Calculated properties

[DFT (r2SCAN)] NdCrGe3 (No. 194): neodymium 5d density of states at the Fermi energy per eV per neodymium atom = 0.22, chromium 3d density of states at the Fermi energy per eV per chromium atom = 0.42, germanium 4s density of states at the Fermi energy per eV per germanium atom = 0.030, germanium 4p density of states at the Fermi energy per eV per germanium atom = 0.13
[DFT (r2SCAN)] Ta2NbRuPt2 (No. 51): tantalum 5d density of states at the Fermi energy per eV per tantalum atom = 0.81, niobium 4d density of states at the Fermi energy per eV per niobium atom = 0.80, ruthenium 4d density of states at the Fermi energy per eV per ruthenium atom = 0.58, platinum 5d density of states at the Fermi energy per eV per platinum atom = 0.26
[DFT (r2SCAN)] La6RuPd2 (No. 14): lanthanum 5d density of states at the Fermi energy per eV per lanthanum atom = 1.10, lanthanum 4f density of states at the Fermi energy per eV per lanthanum atom = 0.10, ruthenium 4d density of states at the Fermi energy per eV per ruthenium atom = 0.28, palladium 4d density of states at the Fermi energy per eV per palladium atom = 0.10
[r2SCAN+rVV10] TlS (No. 166): thallium 6s density of states at the Fermi energy per eV per thallium atom = 0.037, thallium 6p density of states at the Fermi energy per eV per thallium atom = 0.014, sulfur 3p density of states at the Fermi energy per eV per sulfur atom = 0.075
[DFT (r2SCAN)] LaCuAsP (No. 139): lanthanum 5d density of states at the Fermi energy per eV per lanthanum atom = 0.12, lanthanum 4f density of states at the Fermi energy per eV per lanthanum atom = 0.052, copper 3d density of states at the Fermi energy per eV per copper atom = 0.093, arsenic 4s density of states at the Fermi energy per eV per arsenic atom = 0.031, arsenic 4p density of states at the Fermi energy per eV per arsenic atom = 0.27, phosphorus 3p density of states at the Fermi energy per eV per phosphorus atom = 0.19
[DFT (r2SCAN)] Zr4CoCu3 (No. 25): zirconium 4d density of states at the Fermi energy per eV per zirconium atom = 0.85, cobalt 3d density of states at the Fermi energy per eV per cobalt atom = 0.33, copper 3d density of states at the Fermi energy per eV per copper atom = 0.10
[DFT (r2SCAN)] Sc2ZnAl9 (No. 123): scandium 3d density of states at the Fermi energy per eV per scandium atom = 0.62, zinc 3d density of states at the Fermi energy per eV per zinc atom = 0.031, aluminum 3p density of states at the Fermi energy per eV per aluminum atom = 0.25
[DFT (r2SCAN)] La3Ni2Zn2Si4 (Immm): lanthanum 5d density of states at the Fermi energy per eV per lanthanum atom = 0.85, lanthanum 4f density of states at the Fermi energy per eV per lanthanum atom = 0.079, nickel 3d density of states at the Fermi energy per eV per nickel atom = 0.63, zinc 3d density of states at the Fermi energy per eV per zinc atom = 0.012, silicon 3p density of states at the Fermi energy per eV per silicon atom = 0.28
[DFT (r2SCAN)] MgRh2Al2 (No. 127): rhodium 4d density of states at the Fermi energy per eV per rhodium atom = 0.33, aluminum 3p density of states at the Fermi energy per eV per aluminum atom = 0.25
[DFT (r2SCAN)] ErHg (No. 221): erbium 5d density of states at the Fermi energy per eV per erbium atom = 0.90, mercury 5d density of states at the Fermi energy per eV per mercury atom = 0.032
[DFT (r2SCAN)] Pd3Cu2Zn (No. 164): palladium 4d density of states at the Fermi energy per eV per palladium atom = 0.12, copper 3d density of states at the Fermi energy per eV per copper atom = 0.13, zinc 3d density of states at the Fermi energy per eV per zinc atom = 0.005
[DFT (r2SCAN)] TaNb14Sb (P4/mmm): tantalum 5d density of states at the Fermi energy per eV per tantalum atom = 0.94, niobium 4d density of states at the Fermi energy per eV per niobium atom = 0.99, antimony 5s density of states at the Fermi energy per eV per antimony atom = 0.14, antimony 5p density of states at the Fermi energy per eV per antimony atom = 0.22